r²SCAN run on CoNi2PdAl4 in R-3m finished: field gradient Vzz (Co) = -0.42 ×10²¹ V/m², field gradient's asymmetry (Co) = 0.00, quadrupole coupling size (Co) = 4.31 MHz, highest NQR line (Co) = 0.924 MHz, field gradient Vzz (Ni) = 0.29 ×10²¹ V/m², field gradient's asymmetry (Ni) = 0.00
r2SCAN+rVV10 run on RbCaHgBr5 in C2/c, monoclinic finished: field gradient Vzz (Rb) = 3.57 ×10²¹ V/m², field gradient's asymmetry (Rb) = 0.22, quadrupole coupling size (Rb) = 11.5 MHz, highest NQR line (Rb) = 5.81 MHz, field gradient Vzz (Ca) = -2.23 ×10²¹ V/m², field gradient's asymmetry (Ca) = 0.15
r2SCAN+rVV10 run on Rb4Pu3SbTe8 in R-3m finished: field gradient Vzz (Sb) = -4.14 ×10²¹ V/m², field gradient's asymmetry (Sb) = 0.00, quadrupole coupling size (Sb) = 54.3 MHz, highest NQR line (Sb) = 16.3 MHz
r2SCAN+rVV10 run on Ra3ThTe7 in Imm2 finished: field gradient Vzz (Th) = -8.26 ×10²¹ V/m², field gradient's asymmetry (Th) = 0.19, quadrupole coupling size (Th) = 621 MHz, highest NQR line (Th) = 185 MHz